DFT results

Calculations on rhenium silicide (Re3Si) (space group Pm-3n) with OFR2 yield a formation energy of 0.3 eV/atom. When Re3Si (phase not stated) is measured, the formation enthalpy is -12.6 kcal/mol (298 K). With DFT (r2SCAN), we obtain for NaGaO2 (space group Pna21) a mean longitudinal polar phonon of 67 meV. With CHGNet 0.3.0 (machine-learned potential), we obtain for beryllium zinc selenide (BeZnSe2) (space group P-4m2) (+2% uniaxial strain along [001], other dimensions held) an energy relative to the unstrained cell of 2.346 meV/atom and a uniaxial stress, positive in tension of 1.689 GPa. Calculations on Li2Ba2ThSe5 (space group C2/m) with r²SCAN+rVV10 yield an elastic constant (C11) of 57.9 GPa, an elastic constant (C12) of 31.2 GPa, an elastic constant (C13) of 23.8 GPa, an elastic constant (C22) of 90.2 GPa, an elastic constant (C23) of 24.8 GPa and an elastic constant (C33) of 51.6 GPa.